First-principles data

Within r2SCAN meta-GGA, a defect pair of Al substituting for Ga and a Ga self-interstitial (Al$_\text{Ga}$–Ga$_\text{i}$) in beta-Ga$_{2}$O$_{3}$ is found to have a metastable charge-state transition level (+2/+3) referenced to the VBM of 2.79 eV and a metastable charge-state transition level (+1/+2) referenced to the VBM of 2.63 eV.